First-principles data

Compound, Symmetry, Method, Result
Ca4PBiO, "I4mm, no. 107", PET-MAD-S 1.6 (machine-learned potential), volume of the unit cell 340.3 Å³; number of formula units Z 2
Ti4ZnC3, "P6_3/mmc, no. 194", r²SCAN, volume of the unit cell (Z = 2) 191.5 Å³
rock-salt indium(III) nitride, "Fm-3m, no. 225", SCAN, unit cell volume 100.6 Å³; number of atoms in the cell 8
Y4RuNi3, "P4/mmm, no. 123", SevenNet-l3i5 (machine-learned potential), volume of the conventional unit cell (Z = 1) 158.5 Å³
KBiVO4, R-3, PBE+U, unit cell volume (hexagonal axes) 789.6 Å³; number of formula units Z 6
Cd5S2Se3, "R3m, no. 160", r²SCAN, unit cell volume (hexagonal axes) 822.6 Å³; number of formula units Z 3
In2SbP, "P-4m2, no. 115", revTPSS, unit cell volume (4 atoms) 121.2 Å³
CoAgAl3, "P3m1, no. 156", EAM (force field), unit-cell volume 84.64 Å³; number of atoms in the cell 5
TiSi3O8, "C2/m, no. 12", PBE, volume of the unit cell (Z = 2) 208.3 Å³; volume per atom 8.681 Å³
Cu2InAlSeS3, P1, r²SCAN, unit cell volume (8 atoms) 164.2 Å³
Zr9V4Rh, "P6_3/mmc, no. 194", PBE, unit cell volume (28 atoms) 558.0 Å³
Li2InBr3, Cmcm, r²SCAN+rVV10, cell volume V (Z = 4) 585.6 Å³
TiN2O6F2, "P-3m1, no. 164", rev-vdW-DF2, unit cell volume 120.2 Å³; number of formula units Z 1
Li2HfPtSb2, P-4m2, r²SCAN+rVV10, volume of the unit cell (Z = 1) 124.2 Å³
ZnGa2Po4, "P-42m, no. 111", r²SCAN+rVV10, unit cell volume (Z = 1) 229.2 Å³
Hf2V2SiGe, Cmmm, PBEsol, unit cell volume 380.0 Å³; number of formula units Z 4
ZnS, Pm-3n, r²SCANh, unit cell volume 292.6 Å³; number of formula units Z 6
lanthanum metaphosphate, "C222_1, no. 20", SevenNet-l3i5 (machine-learned potential), volume of the conventional unit cell (Z = 4) 749.2 Å³; volume per atom 14.41 Å³
MgVO2, "Fd-3m, no. 227", r²SCAN+U, unit cell volume (Z = 16) 619.5 Å³
TiCoSi, P-62m, CHGNet 0.3.0 (machine-learned potential), unit cell volume (Z = 3) 117.9 Å³; volume per atom 13.10 Å³
thorite (thorium orthosilicate), -, r²SCAN+D3(BJ)-ATM, volume of the unit cell (Z = 4) 322.0 Å³
Tl2In3Cl2Br3, Cm, PET-MAD-S 1.6 (machine-learned potential), unit cell volume 696.5 Å³; number of formula units Z 2
Y2NAs, P3m1, LDA, conventional cell volume (Z = 1) 93.51 Å³
AgAuCdSiSe4, "I-4, no. 82", PBEsol, volume of the unit cell 398.7 Å³; number of atoms in the cell 16